Computed values

At the r²SCAN+rVV10 with HSE06 band edges level, a cadmium vacancy in Cd3TeS2 in Fdd2 (16b (0.02 0.08 0.51), allowed μ_i giving the lowest defect E_form) shows a ΔE_f(q = +4) with the Fermi energy at the VBM of 1.97 eV, a ΔE_f(q = +3) with the Fermi energy at the VBM of 1.53 eV, a ΔE_f(q = +2) with the Fermi energy at the VBM of 1.36 eV, a ΔE_f(q = +1) with the Fermi energy at the VBM of 2.06 eV and a ΔE_f(q = -1) with the Fermi energy at the VBM of 2.52 eV.
At the r2SCAN meta-GGA level, BaY5Ag6 in Cmmm shows a Ba 5p orbital occupancy per atom of 5.9, a barium 5p band centre (filled states only, Fermi level at zero) of -13.81 eV, an Y 4d orbital occupancy per atom of 2.2, an yttrium 4d band centre (filled states only, Fermi level at zero) of -1.82 eV, an Ag 4d orbital occupancy per atom of 9.8 and a silver 4d band centre (filled states only, Fermi level at zero) of -5.17 eV.